Computed values

[r2SCAN+rVV10] rhombohedral strontium uranate: net moment = 0.00 μB/formula unit